DFT results

In₃B₄ (indium boride) [C2/m, No. 12] by DFT-r2SCAN → unit-cell volume 2092 Å³, number of atoms in the cell 126, volume per atom 16.60 Å³
intermetallic Y₃Cu₄Zn₂ [C2/m, No. 12] by DFT-r2SCAN → unit-cell volume 334.4 Å³, number of atoms in the cell 18, volume per atom 18.58 Å³
WMo₃N₄ (tungsten molybdenum nitride) [Fmm2, No. 42] by DFT-PBEsol → unit-cell volume 319.0 Å³, number of formula units Z 4, volume per atom 9.967 Å³
MgMn₄S₄Te [I4̄m2, No. 119] by MACE-MPA-0 (machine-learned potential) → unit-cell volume (20 atoms) 489.5 Å³, volume per atom 24.47 Å³
intermetallic YMgAg [P6̄2m, No. 189] by DFT-r2SCAN → unit-cell volume 210.7 Å³, number of formula units Z 3
LiCu₃S (lithium copper sulfide) [P4/nmm, No. 129] by DFT-PBEsol → unit-cell volume (Z = 2) 128.0 Å³
LiNi2AlO4 [P4/nmm] by PBE+U → unit-cell volume 177.9 Å³, number of formula units Z 2
MgGa2GeN4 [Pmm2] by DFT-r2SCAN → unit-cell volume (Z = 1) 93.23 Å³
Hf₂PSe₂ [R3̄m, No. 166] by DFT-r2SCAN → unit-cell volume (hexagonal axes, Z = 3) 338.6 Å³
intermetallic Ti₂TaAl₃ [P2/m, No. 10] by EAM (force field) (remark: doubtful: it relaxed to a cell whose proportions differ from the given one's by over 8%) → unit-cell volume 105.2 Å³, number of formula units Z 1
CsLiAg2Br4 [I222] by PET-OMAD-S (machine-learned potential) → unit-cell volume 493.9 Å³, number of formula units Z 2
Si2O3H2 [R-3] by rev-vdW-DF2 → unit-cell volume (hexagonal axes) 1045 Å³, number of atoms in the cell 84
In₂CO [P3m1, No. 156] by SevenNet-0 (machine-learned potential) → unit-cell volume (Z = 1) 67.73 Å³, volume per atom 16.93 Å³
intermetallic Zr₂MoPd [P4/mmm, No. 123] by DFT-HSE06 → unit-cell volume (4 atoms) 73.81 Å³
Tl2ZnSnS4 [I-42m] by DFT-r2SCAN → unit-cell volume (16 atoms) 401.0 Å³
Li2Ti3Si3C [P63/mcm] by DFT-r2SCAN → unit-cell volume (18 atoms) 237.1 Å³
MoCoNi₂Si₅ (molybdenum cobalt nickel silicide) [Imm2, No. 44] by DFT-PBEsol → unit-cell volume (18 atoms) 238.7 Å³
intermetallic ScCrMo₄ [C2/m, No. 12] by DFT-PBEsol → unit-cell volume 182.6 Å³, number of atoms in the cell 12, volume per atom 15.21 Å³
NaReF₆ (sodium rhenium fluoride) [Fm3̄m, No. 225] by DFT-PBEsol → unit-cell volume 587.1 Å³, number of atoms in the cell 32
LiCd₂Te₂F₁₃ [C2, No. 5] by r2SCAN+D4 → unit-cell volume (Z = 2) 520.6 Å³
Ba₂NF [R3̄m, No. 166] by r2SCAN+D4 → unit-cell volume (hexagonal axes, 12 atoms) 272.9 Å³, volume per atom 22.74 Å³
rock-salt InN by DFT-PBE → unit-cell volume (Z = 4) 104.4 Å³
CsIF₂ [P6₃/mmc, No. 194] by DFT-r2SCAN → unit-cell volume (8 atoms) 262.4 Å³, volume per atom 32.80 Å³
zavaritskite (BiOF) by DFT-r2SCAN → unit-cell volume 91.26 Å³, number of atoms in the cell 6, volume per atom 15.21 Å³
Ba2LaPuO6 [P21/c] by r2SCAN+U → unit-cell volume (Z = 2) 348.4 Å³
Cs₂KNiF₆ (cesium potassium nickel fluoride) [Fm3̄m, No. 225] by DFT-PBEsol (remark: doubtful) → unit-cell volume (40 atoms) 698.4 Å³
Ta [Im3̄m, No. 229] by r2SCAN+rVV10 → unit-cell volume 36.01 Å³, number of atoms in the cell 2
zinc-blende HgSe [F-43m] by revPBE+D3 → unit-cell volume (8 atoms) 232.5 Å³
Al2SnSe [I-42d] by PET-OMAD-S (machine-learned potential) → unit-cell volume 426.1 Å³, number of formula units Z 4, volume per atom 26.63 Å³
La₂PdGe₆ (lanthanum palladium germanide) [Cmce, No. 64] by DFT-r2SCAN → unit-cell volume (Z = 8) 1563 Å³, volume per atom 21.71 Å³
blythite (Mn₅Si₃O₁₂) by r2SCAN+U, at 300 K with vibrations → unit-cell volume (Z = 8) 1682 Å³
Hf₂Zr₄GaSb₂ (hafnium zirconium gallium antimonide) [Amm2, No. 38] by PET-MAD-S 1.6 (machine-learned potential) → unit-cell volume (Z = 2) 393.5 Å³